Calculated properties

AuAg2Sn (space group I-4m2) by PET-OMat-S (machine-learned potential) (remark: without LO-TO splitting) => maximum zone-center phonon frequency (no LO-TO splitting) 126 cm^-1
ZrCu2Sb (space group P63/mmc) by AM05 => formation energy from the elements -0.2 eV per atom
Cs3Sc2ZrTe6 (space group C2/m) by hybrid DFT (HSE06) => calculated bandgap 0.0 eV
Al8Ge (301) surface (space group I4/mmm), terminated by Al8Ge over Al8Ge by DFT (r2SCAN) => perpendicular relaxation of the outermost aluminum atoms away from the slab's central plane 0.06 Å, perpendicular relaxation of the outermost germanium atoms away from the slab's central plane 0.12 Å
zinc-blende Ge0.5Si0.5, boron atom occupying a germanium lattice site by r²SCAN with HSE06 band edges => (0/−1) acceptor level above the valence band 0.03 eV, (0/−1) acceptor level below the conduction band 1.07 eV
orthorhombic RuSb2(010) with a tetragonal PdHg(101) overlayer by r²SCAN+rVV10 (remark: this method failed a lab check: work of separation) => interfacial work of separation 1.47 J/m²
Cs2Zr4O9 (space group R-3m) by r²SCAN+rVV10 => volume per atom 18 Å³ per atom
Hf4NbRu5 (space group P4/mmm) by DFT (r2SCAN) => mean imaginary dielectric constant ε₂ due to interband transitions at wavelengths of 800 to 2500 nm 33
MgZn2MnO4 (space group I-42m) by r²SCAN+U => shear modulus G 38.4 GPa, E-modulus 105 GPa, Poisson coefficient 0.37, density 4.67 g/cm3, bulk modulus 135 GPa, A^U 1.9
LiNi2Cu3 (space group R-3m) by r²SCAN+rVV10 => formation energy from the elements 0.0 eV per atom
Y6PdP2Se3 (space group C2/m) by DFT (r2SCAN) => formation energy from the elements -1.8 eV per atom
ordered Mg0.9375Zn0.0625O (space group P4/mmm) by DFT (r2SCAN) => shear modulus G 130 GPa, E-modulus 310 GPa, Poisson coefficient 0.19, density 3.82 g/cm3, bulk modulus 168 GPa, A^U 0.19